orthorhombic barium yttrium oxide BaY$_2$O$_4$ [Cmcm] was studied in HSEsol, where its conventional cell volume (Z = 4) equals 428.7 Å³ and its volume per atom equals 15.31 Å³.
orthorhombic Ge2 Na2 Ni2 O7 [Ama2] was studied in PBE+U, where its cell volume equals 711.9 Å³ and its number of formula units Z equals 4.
trigonal tin carbide SnC [P3m1] was studied in GGA-PBE, where its unit cell volume (20 atoms) equals 328.8 Å³ and its volume per atom equals 16.44 Å³.
Within r²SCAN, hexagonal Mg$_3$Y$_3$PtCu$_2$ intermetallic [P-62m] is found to have a unit cell volume of 192.8 Å³, a number of formula units Z of 1 and a volume per atom of 21.42 Å³.
niggliite (PtSn) was studied in r²SCAN, where its volume of the unit cell equals 81.28 Å³ and its number of atoms in the cell equals 4.
orthorhombic Ge3 Se4 [I222] was studied in r2SCAN+rVV10, where its conventional cell volume (Z = 2) equals 373.4 Å³ and its volume per atom equals 26.67 Å³.
Al4B4N7Sb [Pmm2] was studied in rev-vdW-DF2, where its unit-cell volume (16 atoms) equals 208.4 Å³.
hexagonal Mg$_2$ScZn$_6$ intermetallic [P6/mmm] was studied in GGA-PBEsol, where its volume of the conventional unit cell equals 147.6 Å³, its number of formula units Z equals 1 and its volume per atom equals 16.40 Å³.
cubic sodium lithium molybdenum fluoride Na$_2$LiMoF$_6$ [Fm-3m] was studied in HISS, where its unit cell volume equals 509.5 Å³ and its number of formula units Z equals 4.
Within r²SCAN, tetragonal CaHf$_2$Pd$_2$ intermetallic [I4/mmm] is found to have a volume of the unit cell (10 atoms) of 204.4 Å³.
tetragonal lead tin fluoride PbSnF$_8$ [I-4m2] was studied in r2SCAN+rVV10, where its volume of the unit cell equals 244.4 Å³ and its number of atoms in the cell equals 20.
Within r2SCAN+rVV10, monoclinic Cl2 S2 W1 [C2/m] is found to have a unit cell volume (Z = 4) of 464.6 Å³ and a volume per atom of 23.23 Å³.